Calculated properties

At the r2SCAN+rVV10 level, Gd(C2O4)Cl·3H2O (P21/c, #14) shows a 44 component of the elastic stiffness tensor in Voigt notation of 23.7 GPa, a 55 component of the elastic stiffness tensor in Voigt notation of 17.2 GPa, a 66 component of the elastic stiffness tensor in Voigt notation of 18.5 GPa, a 15 component of the elastic stiffness tensor in Voigt notation of 4.1 GPa, a 25 component of the elastic stiffness tensor in Voigt notation of 0.7 GPa and a 35 component of the elastic stiffness tensor in Voigt notation of 13.5 GPa.
According to r2SCAN, Ag4RhF7 (F-43m) has a 11 component of the elastic stiffness tensor in Voigt notation of 71.5 GPa, a 12 component of the elastic stiffness tensor in Voigt notation of 63.5 GPa and a 44 component of the elastic stiffness tensor in Voigt notation of 3.6 GPa.
At the r2SCAN level, SnRhFeTi (F-43m, #216) shows a 11 component of the elastic stiffness tensor in Voigt notation of 235 GPa, a 12 component of the elastic stiffness tensor in Voigt notation of 137 GPa and a 44 component of the elastic stiffness tensor in Voigt notation of 92.7 GPa.
At the r2SCAN level, Au4Mg2ScCa (R-3m, #166) shows a 11 component of the elastic stiffness tensor in Voigt notation of 128 GPa, a 12 component of the elastic stiffness tensor in Voigt notation of 67.3 GPa, a 13 component of the elastic stiffness tensor in Voigt notation of 59.9 GPa, a 33 component of the elastic stiffness tensor in Voigt notation of 79.5 GPa, a 44 component of the elastic stiffness tensor in Voigt notation of 25.9 GPa and a 14 component of the elastic stiffness tensor in Voigt notation of -7.5 GPa.
According to r2SCAN, GaCu2Se2S (Cc, #9) has a 46 component of the elastic stiffness tensor in Voigt notation of -9.7 GPa.
According to r2SCAN+rVV10, C7H6BrN3O (P-1, #2) has a 45 component of the elastic stiffness tensor in Voigt notation of -0.8 GPa, a 46 component of the elastic stiffness tensor in Voigt notation of 0.3 GPa and a 56 component of the elastic stiffness tensor in Voigt notation of -3.6 GPa.
According to r2SCAN+U and HSE06, VFeSbO6 (P42nm, #102) has a 11 component of the elastic stiffness tensor in Voigt notation of 295 GPa, a 12 component of the elastic stiffness tensor in Voigt notation of 187 GPa, a 13 component of the elastic stiffness tensor in Voigt notation of 165 GPa, a 33 component of the elastic stiffness tensor in Voigt notation of 433 GPa, a 44 component of the elastic stiffness tensor in Voigt notation of 121 GPa and a 66 component of the elastic stiffness tensor in Voigt notation of 214 GPa.
According to r2SCAN, IrMg3La (P21/m, #11) has a 11 component of the elastic stiffness tensor in Voigt notation of 112 GPa, a 12 component of the elastic stiffness tensor in Voigt notation of 32.9 GPa, a 13 component of the elastic stiffness tensor in Voigt notation of 29.4 GPa, a 22 component of the elastic stiffness tensor in Voigt notation of 81.0 GPa, a 23 component of the elastic stiffness tensor in Voigt notation of 29.8 GPa and a 33 component of the elastic stiffness tensor in Voigt notation of 93.6 GPa.
According to r2SCAN, MnGaAl2 (I4/mmm) has a 11 component of the elastic stiffness tensor in Voigt notation of 167 GPa, a 12 component of the elastic stiffness tensor in Voigt notation of 72.4 GPa, a 13 component of the elastic stiffness tensor in Voigt notation of 29.5 GPa, a 33 component of the elastic stiffness tensor in Voigt notation of 182 GPa, a 44 component of the elastic stiffness tensor in Voigt notation of 44.4 GPa and a 66 component of the elastic stiffness tensor in Voigt notation of 62.3 GPa.
According to r2SCAN, Mo4W3Ta2 (P-3m1, #164) has a 11 component of the elastic stiffness tensor in Voigt notation of 438 GPa, a 12 component of the elastic stiffness tensor in Voigt notation of 182 GPa, a 13 component of the elastic stiffness tensor in Voigt notation of 211 GPa, a 33 component of the elastic stiffness tensor in Voigt notation of 397 GPa, a 44 component of the elastic stiffness tensor in Voigt notation of 146 GPa and a 14 component of the elastic stiffness tensor in Voigt notation of -22.4 GPa.
According to r2SCAN+rVV10, ZnIn2Te2S2 (P1) has a 11 component of the elastic stiffness tensor in Voigt notation of 44.6 GPa, a 12 component of the elastic stiffness tensor in Voigt notation of 30.6 GPa, a 13 component of the elastic stiffness tensor in Voigt notation of 29.3 GPa, a 22 component of the elastic stiffness tensor in Voigt notation of 55.0 GPa, a 23 component of the elastic stiffness tensor in Voigt notation of 29.6 GPa and a 33 component of the elastic stiffness tensor in Voigt notation of 57.3 GPa.
According to r2SCAN, GeO2 (I4/m, #87) has a 16 component of the elastic stiffness tensor in Voigt notation of -17.7 GPa.